compound & symmetry & method & remark & result \\
\hline
Al$_{2}$InN$_{5}$Sc$_{2}$ & C2/m & PW91 & - & cell volume (40 atoms) 425.1 Å³; volume per atom 10.63 Å³ \\
La$_{2}$PtZn$_{2}$ & C2/m & DFT-r2SCAN & - & cell volume 493.8 Å³; number of atoms in the cell 20 \\
BiNbTe5 & Pm & PET-OMat-S (machine-learned potential) & - & cell volume 367.6 Å³; number of atoms in the cell 7 \\
CoSn$_{4}$ & Ccce & DFT-PBEsol & - & cell volume 432.3 Å³; number of formula units Z 4; volume per atom 21.62 Å³ \\
Sn5S3Te2 & C2/m & DFT-PBEsol & - & cell volume 528.7 Å³; number of atoms in the cell 20 \\
In$_{3}$PTe$_{3}$ & Pmn2$_{1}$ & DFT-r2SCAN & - & cell volume 469.0 Å³; number of formula units Z 2; volume per atom 33.50 Å³ \\
Ag$_{2}$Al$_{4}$NiRh & Imm2 & DFT-PBEsol & - & cell volume (32 atoms) 451.7 Å³ \\
Ce$_{3}$O$_{6}$Rb$_{2}$ & C2/m & r²SCAN+U & - & cell volume (22 atoms) 451.2 Å³; volume per atom 20.51 Å³ \\
Fe$_{3}$GeMg$_{2}$N$_{8}$Si$_{2}$ & P1 & DFT-r2SCAN & - & cell volume 176.8 Å³; number of atoms in the cell 16; volume per atom 11.05 Å³ \\
NbW & Cmmm & DFT-PBEsol & - & cell volume (Z = 2) 65.72 Å³; volume per atom 16.43 Å³ \\
CoGePdSi & Pm & DFT (LDA) & - & cell volume (Z = 2) 105.5 Å³ \\
Nb$_{7}$V$_{3}$ & C2/m & SevenNet-l3i5 (machine-learned potential) & - & cell volume (Z = 2) 337.9 Å³ \\
GeIr$_{3}$Sr$_{2}$ & R$\bar{3}$m & SevenNet-l3i5 (machine-learned potential) & - & cell volume (hexagonal axes) 351.4 Å³; number of atoms in the cell 18 \\
Cr$_{6}$N & P$\bar{3}$1m & r²SCAN+rVV10 & - & cell volume (7 atoms) 74.30 Å³; volume per atom 10.61 Å³ \\
InW$_{3}$ & Pm$\bar{3}$n & DFT-PBEsol & - & cell volume (8 atoms) 131.3 Å³ \\
AgPdY$_{2}$ & P4/mmm & BEEF-vdW & - & cell volume (Z = 1) 93.10 Å³ \\
La$_{2}$Pt$_{4}$Si$_{3}$Ta & P$\bar{4}$m2 & DFT-r2SCAN & - & cell volume 189.8 Å³; number of atoms in the cell 10 \\
C$_{4}$O$_{3}$Zr$_{8}$ & R$\bar{3}$m & DFT-r2SCAN & - & cell volume (hexagonal axes, 45 atoms) 607.0 Å³; volume per atom 13.49 Å³ \\
Al$_{7}$Cr$_{7}$O$_{48}$Sb$_{8}$SnTl & C2 & r²SCAN+U & - & cell volume 1482 Å³; number of atoms in the cell 144; volume per atom 10.29 Å³ \\
Mn$_{5}$O$_{12}$Si$_{3}$ garnet & - & rVV10 & - & cell volume (Z = 8) 1702 Å³ \\
AgCu$_{2}$Te$_{4}$V & P$\bar{4}$2m & r²SCAN+rVV10 & - & cell volume 215.6 Å³; number of atoms in the cell 8; volume per atom 26.95 Å³ \\
fcc Fe & Fm-3m & DFT-r2SCAN & not the ground state; doubtful & cell volume (4 atoms) 49.13 Å³ \\
Ag$_{4}$Mg$_{2}$Sr$_{3}$ & C2/m & DFT-r2SCAN & - & cell volume (Z = 2) 504.4 Å³ \\
Ga3As2Sb & P2/m & PET-MAD-S 1.6 (machine-learned potential) & - & cell volume 245.6 Å³; number of formula units Z 2 \\